Hf4S7Te in Pm; rVV10; cell volume (12 atoms): 288.3 Å³
RhPd6Pt5 in Immm; r2SCAN; cell volume: 360.2 Å³; number of formula units Z: 2
Ba3Ca2Bi2O2 in P-4m2; r2SCAN; cell volume: 275.6 Å³; number of formula units Z: 1
Ba₂Sb₂Te₅ in Pnnm; r²SCAN+rVV10; cell volume: 2638 Å³; number of atoms in the cell: 72
Al3Ge in Fm-3m; LDA; cell volume: 268.4 Å³; number of formula units Z: 4; volume per atom: 16.78 Å³
Ga₈CaSr in Cmmm; PBE; cell volume: 430.9 Å³; number of formula units Z: 2
Cs₄Sb₂O₅ in Cm; optB88-vdW; cell volume: 599.1 Å³; number of atoms in the cell: 22; volume per atom: 27.23 Å³
Co₃Sc₂Ge in P6₃/mmc; r2SCAN; cell volume (Z = 2): 165.0 Å³; volume per atom: 13.75 Å³
GaAlSb2 in R3m; LDA; cell volume (hexagonal axes): 337.1 Å³; number of formula units Z: 3
L12 Co₃Ta; MACE-MPA-0 (machine-learned potential); cell volume: 48.78 Å³; number of formula units Z: 1; volume per atom: 12.19 Å³
w-InN; PET-MAD-S 1.6+D3(BJ) (machine-learned potential); cell volume (4 atoms): 61.60 Å³
YEu₄Ba in P4/mmm; PBEsol; cell volume (6 atoms): 233.2 Å³
NbTlOF₄ in C2; SevenNet-0 (machine-learned potential); cell volume: 303.5 Å³; number of atoms in the cell: 14
TiLa₃₁ in Pm3̄m; r2SCAN; cell volume: 1192 Å³; number of formula units Z: 1
AlVTa₂N₂ in P4/nmm; PBEsol; cell volume: 140.5 Å³; number of formula units Z: 2
rhombohedral NaN₃; HSE06; cell volume (hexagonal axes, Z = 3): 178.4 Å³